First-principles data

| crystal | symmetry | case | functional | remark | result | lab value |
|---|---|---|---|---|---|---|
| Ti3FePd2Al3 | P-62m | - | r2SCAN | - | g(EF) 0.46 per eV per atom | - |
| KCo2PdCl8 | P-1 | - | r2SCAN+U+rVV10 | - | distance to the convex hull 103 meV per atom; density ρ 3.17 g/cm^3 | - |
| Zr2AuAg | P4/mmm | - | AM05 | - | average DOS within approximately ±0.2 eV of the Fermi level 1.068 states/eV per atom; average vF 4.592 10⁵ m/s | - |
| MnIn2F8 | C2/m | - | r2SCAN+U | - | maximum phonon frequency 630 cm^-1; highest zone-center longitudinal optical phonon frequency 630 cm^-1; phonon band centre 260 cm^-1; Debye temp. (from avg. phonon frequency) 498 K; largest gap in the phonon spectrum 67 cm^-1; zero-point energy 48.3 meV per atom | - |
| La4N2Te3 | C2/m | - | r2SCAN+rVV10 | - | Vzz(N) -1.65 ×10²¹ V/m²; η of the EFG at N 0.47; absolute value of the nuclear quadrupole coupling constant of nitrogen 0.816 MHz; highest N NQR frequency 0.708 MHz | - |
| C10H7Sb3 | P-1 | - | LDA | - | computed energy gap 0.71 eV | - |
| Au2Ga2SeS3 | Cm | - | r2SCAN | - | density ρ 5.984 g/cm^3; average distance from each atom to its closest neighbor 2.321 Å; cell parameter a 7.706 Å; lattice parameter b 7.709 Å; length of lattice vector c 7.589 Å; cell angle beta (conventional cell) 119.3 ° | - |
| Rb3Y2(AsO4)3 | C2/c | - | DD-RSH-CAM with spin-orbit coupling | - | computed energy gap 8.68 eV | - |
| BaZnS2 | Pnma | electrons | HSE06 with spin–orbit coupling | - | (S²σ/τ)_max at T = 300 K 3.0 ×10¹⁰ W/(m K² s); (S²σ/τ)_max at T = 600 K 11 ×10¹⁰ W/(m K² s); (S²σ/τ)_max at T = 900 K 23 ×10¹⁰ W/(m K² s) | - |
| ZrSe2 | Fd-3m | - | HSE06 | - | computed energy gap 0.66 eV | ZrSe2 (phase not stated): band gap 1.2 eV (single crystal, 298 K, indirect, E perpendicular to c, optical transmission) |
| C14H14AgClN4O6 | C2/c | - | r2SCAN+rVV10 | - | effective mass of holes at 3° to the c-axis 18 m0 | - |
| RbLi3Zn4F12 | Im-3 | - | r2SCAN shifted to the HSE06 gap | - | RI (long-wavelength limit) 1.48; high-frequency dielectric constant 2.20; real part of the complex refractive index at 589 nm 1.49; Abbe number Vd 94; direct absorption edge (α = 1 μm⁻¹) 8.20 eV; computed offset of the absorption onset above the band gap 1.48 eV | - |
| Hf2MnPt9 | P4/mmm | - | r2SCAN with spin–orbit coupling | - | magnetic anisotropy energy density -0.83 MJ/m³; magnetocrystalline anisotropy energy -0.98 meV per magnetic atom | - |
| Al8C3N4 | R-3m | dilute Zr_Al center | r2SCAN | with a chemical potential of -0.39 eV for the replaced atom | enthalpy of solution from the pure element -0.80 eV | - |
| Rb3Er(PO4)2 | P-3m1 | - | r2SCAN | has imaginary modes | high-frequency dielectric constant 2.65; ε0 − ε∞ 8.20; refr. index 1.63; optical birefringence 0.033; electronic zero-frequency reflectivity R(0) 0.057; αe 19.0 Å³ per formula unit | - |
| Zr2Zn2InAl | P-6m2 | - | r2SCAN | - | mean atomic volume 18.5 A^3/atom | - |